Calculated properties

Hf₁₆.₆₇O₆₆.₆₇Si₁₆.₆₇ glass, C interstitial, mean over sites, Fermi level at the valence band's top, against graphite by r²SCAN (remark: the same calculation in HSE06 failed its lab check; a learned potential made the glass) -> formation energy (charge +3) -0.59 eV, formation energy (charge +2) -0.62 eV, formation energy (charge +1) 2.11 eV, formation energy (charge 0) 4.24 eV, formation energy (charge -1) 7.18 eV, formation energy (charge -2) 10.36 eV
LiOH (P4/nmm) by rev-vdW-DF2 -> formation energy -1.62 eV per atom; vs lab value: formation enthalpy -487.23 kJ/mol (298 K)
monoclinic hafnium oxide (P2₁/c), Mg-vacancy pair (Mg(Hf)–V(O)) by r²SCAN (remark: at or just beyond a band edge in HSE06) -> transition level above valence band (-2/-3) 4.92 eV
Ga₃Ag on top of Al₂O₃ by r²SCAN (remark: a learned potential made the glass; this method failed a lab check: effective work function on HfO₂) -> effective work function 4.008 eV
lanthanum cerium copper germanide LaCeCu₂Ge₂ (P-3m1) by r²SCAN -> absorption of a small sphere in water (400 to 700 nm) 16 μm²/μm³, absorption of a small sphere in water (700 to 1350 nm) 4.6 μm²/μm³
Ni₂MnGa intermetallic (I4/mmm) by r²SCAN -> resistivity times mean free path along worst axis 12.5 ×10⁻¹⁶ Ω m², spin polarisation of current 60 %
CmCuZnAs₂ (P3m1) by r²SCAN -> sizes of spin moments (with spin-orbit coupling, Cm) 6.58 μB, net spin moment (with spin-orbit coupling) 6.83 μB per formula unit
o-silicon diphosphide (Pnma), at 600 K by r2SCAN+rVV10 -> frequency below which heat is carried in 100 nm grains (50%) 104 cm-1, frequency below which heat is carried in 100 nm grains (90%) 202 cm-1
La2Ni3GaGe4 (P-4m2) by r²SCAN -> reflectance (450 nm) 45 %, reflectance (550 nm) 47 %, reflectance (633 nm) 49 %, reflectance (650 nm) 49 %
anti-bixbyite magnesium arsenide, Cu dopant on a Mg site, in the growth that favours it most by r2SCAN with HSE06 band edges (remark: further charges may be stable) -> formation energy with Fermi level in mid gap 0.98 eV
copper hafnium titanium sulfide CuHfTiS₄ (Imma) by r²SCAN -> quadrupole coupling size (Hf) 271 MHz, highest NQR line (Hf) 55.2 MHz, field gradient Vzz (Ti) -2.04 ×10²¹ V/m², field gradient's asymmetry (Ti) 0.73, quadrupole coupling size (Ti) 12.2 MHz, highest NQR line (Ti) 2.46 MHz
cesium rubidium silver bromide CsRbAg₂Br₄ (P4/mmm) by r2SCAN+rVV10 -> energy above hull 70 meV/atom, cohesive energy 2.90 eV/atom, density 4.70 g/cm³
calcium aluminum tin oxide Ca₂Al₂Sn₂O₉ (Pbcn), Ga dopant on a Sn site by r2SCAN with HSE06 band edges -> zero phonon line (electron capture at charge 0) 3.15 eV, relaxation energy (electron capture at charge 0) 1.21 eV, mean phonon energy (electron capture at charge 0) 63 meV, lower bound on the Huang Rhys factor (electron capture at charge 0) 19.1, classical barrier to nonradiative capture (electron capture at charge 0) 0.77 eV, emission peak if radiative (electron capture at charge 0) 1.93 eV
PtSe2 on ZrNI by r2SCAN+rVV10 with HSE06 band edges (remark: this method failed a lab check: barrier for holes) -> hole barrier from the lower sheet into the upper 0.404 eV
Ge1 Te1 Zr1 (P4/nmm), conduction electrons by HSE06 + SOC -> Seebeck coefficient at 300 K (doping 1e+21 per cm³) 2 μV/K
EuAg₄In₈ intermetallic (I4/mmm) by r2SCAN+U -> mean spins with what they induce (Eu) 7.11 μB
GdNi₂Sn₂ intermetallic (P4/nmm), (1 0 0)-oriented surface by r²SCAN -> surface energy 1.18 J/m²
C₁₃H₁₃BrN₂O₂ (P2₁) by r2SCAN+rVV10 -> energy above hull 266 meV/atom, cohesive energy 4.88 eV/atom, density 1.71 g/cm³
sodium lithium antimonide Na₂LiSb (P6₃/mmc) by r2SCAN+rVV10 -> hole mass (in the ab plane) 0.64 m_e, hole mass (along c) 9.8 m_e
Ag1 Al1 Mo8 Nb4 Ti2 (C2/m) by HSE06 -> theoretical band gap 0.00 eV
zirconium tantalum carbide ZrTaC₂ (R-3m), (10-14)-oriented surface by BEEF-vdW, on RPBE's structures -> adsorption energy of CO by BEEF-vdW -0.65 eV
As2 Rb4 S5 (Cm) by r2SCAN + SOC -> valence spin splitting 0.00 meV, conduction spin splitting 32 meV
film of P-3m1 Ta₂C(01-11) on P4₂/mnm SnO₂(101) by r2SCAN+rVV10 with HSE06 band edges (remark: this method failed a lab check: a barrier's change between two metals on one substrate) -> electron barrier -0.216 eV, hole barrier 3.07 eV
RbSrVBr6 (P-31c) by r2SCAN+U+rVV10 shifted to the HSE06 gap -> refractive index at long wavelengths 1.76, electronic permittivity 3.08, refractive index at 589 nm 1.80, birefringence at long wavelengths 0.019, birefringence at 589 nm 0.018, Abbe number 18